Calculations on Ce₂K₂S₅ [Cmce] with r2SCAN+rVV10 yield a me* of 19.00 m₀. Calculations on C₈H₂₄Cl₂CuN₄O₈ [P1̄] with r2SCAN+rVV10 yield a me* of 34.00 m₀. With HSE, we obtain for Ba₄SbBiO [I4mm] a me* of 0.22 m₀. Calculations on ZnH2 [Pbcn] with GGA-PBEsol yield a me* of 0.24 m₀. Calculations on Ga₂ZnCu₂S₅ [Cm] (-1.2% (010) biaxial strain) with GGA-PBEsol yield a me* of 0.14 m₀. With HSE06+D3, we obtain for SiCl4 [I-43m] a me* of 0.63 m₀. Calculations on rhombohedral NbKO₃ ([112̄0]–[11̄00] shear strain: +0.75%) with optPBE-vdW yield a me* of 0.84 m₀. With r²SCAN, we obtain for RhPdSrO₆ [P312] a me* of 16.00 m₀. Calculations on BaSr2As2 [P-3m1] with N12 (remark: doubtful) yield a me* of 0.63 m₀. With r²SCAN, we obtain for UCu₂Ca₂S₅ [C2/m] a me* of 3.70 m₀. Calculations on CrZnMg₁₄O₁₆ [Pmmm] with r2SCAN+U yield a me* of 1.40 m₀. With r²SCAN, we obtain for Mg₅S₂Se₃ [Imm2] a me* of 0.24 m₀. With r2SCAN+rVV10, we obtain for C₂₀H₂₂F₄I₂N₄O₂ [P1̄] a me* of 3.70 m₀. Calculations on BSb [P4₂/mnm] ([110]–[001] shear strain: +3.6%) with PBEsol+D3(BJ) yield a me* of 0.35 m₀. With HISS, we obtain for BaAg2SiSe2Te2 [Fmm2] (remark: doubtful) a me* of 0.19 m₀. With r2SCAN+U, we obtain for NiMgF₅ [C2/c] a me* of 3.60 m₀. Calculations on HgLiSeI [R3m] with r²SCAN yield a me* of 0.06 m₀. Calculations on CdHPO3 [R-3] with r²SCAN yield a me* of 0.52 m₀. With r²SCAN, we obtain for CaIn2S4 [P4122] a me* of 0.19 m₀. With GGA-PBEsol, we obtain for SnFeLaBaO₆ [Pc] (remark: not the ground state) a me* of 2.08 m₀. Calculations on Ba2AsTaO6 [Fm-3m] with DFT-LDA (remark: doubtful) yield a me* of 0.72 m₀. Calculations on Hf2TiSiC4 [P3m1] with GLLB-SC yield a me* of 0.60 m₀. Calculations on C₃H₄N₂S [Pbca] with r2SCAN+rVV10 yield a me* of 2.90 m₀. With r2SCAN+U, we obtain for Ca(VO)2(PO4)2·4H2O [P1] a me* of 13.00 m₀. Calculations on ZnNaCsS₂ [C2/c] (uniaxial strain ε = +3% along [100]) with GGA-PBEsol yield a me* of 0.25 m₀. With HSE06+D3, we obtain for COS [R3m] a me* of 1.47 m₀. Calculations on YTm₂Cs₃S₆ [C2/m] with r2SCAN+rVV10 yield a me* of 0.47 m₀. With r2SCAN+rVV10, we obtain for cubic SnCsBr₃ a me* of 0.27 m₀. With r²SCAN, we obtain for LaNaSiS₄ [P2₁] a me* of 2.20 m₀. Calculations on VRb₂SeS₂ [C2/m] with r2SCAN+rVV10 yield a me* of 2.70 m₀. Calculations on SnAs₄Se₇ [P3̄m1] with BEEF-vdW yield a me* of 0.16 m₀. With r2SCAN+rVV10, we obtain for Sn(SCN)F [Pnma] a me* of 0.87 m₀.